Calculated properties

formula & space group & method & absorption of a small sphere in water (400 to 700 nm) [μm²/μm³] & absorption of a small sphere in water (700 to 1350 nm) [μm²/μm³] \\
\hline
Ta$_2$RuPt$_6$ & C2/m, #12 & r2SCAN meta-GGA & 9.2 & 3.4 \\
Rh$_3$IrIn$_4$ & P4/mmm, #123 & r2SCAN meta-GGA & 19 & 6.7 \\
Sr2MgAg3Bi4 & P-4m2 & r2SCAN+rVV10 & 12 & 8.0 \\
EuGdMg$_2$ & P4/mmm, #123 & r2SCAN meta-GGA & 22 & 7.8 \\
Mg3Pd2Ga4 & C2/m & r2SCAN meta-GGA & 14 & 4.4 \\
CsTl$_5$Bi$_2$ & Immm, #71 & r2SCAN+rVV10 & 12 & 4.8 \\
CaScCr$_2$O$_8$ & I$\bar{4}$m2, #119 & r2SCAN+U & 2.7 & 0.22 \\
Mg$_7$Zr & P$\bar{6}$m2, #187 & r2SCAN meta-GGA & 15 & 4.0 \\
LaCu4Si2 & Cmmm & r2SCAN meta-GGA & 19 & 6.9 \\
BaIr$_2$B$_2$ & I4/mmm, #139 & r2SCAN meta-GGA & 14 & 8.3 \\
Ba$_2$PdSe & Cmcm, #63 & r2SCAN+rVV10 & 16 & 7.5 \\
Mg$_2$Pd$_8$Al & C2/m, #12 & r2SCAN meta-GGA & 19 & 4.9 \\
iron diantimonide & I4/mcm, #140 & r2SCAN meta-GGA & 9.2 & 3.6 \\
Hf6Cu7Zn16 & Fm-3m & r2SCAN meta-GGA & 18 & 3.9 \\
Sc$_4$CuC$_2$S & P$\bar{6}$m2, #187 & r2SCAN meta-GGA & 13 & 4.7 \\
LiMg$_2$Tl & Fm$\bar{3}$m, #225 & r2SCAN meta-GGA & 6.0 & 2.4 \\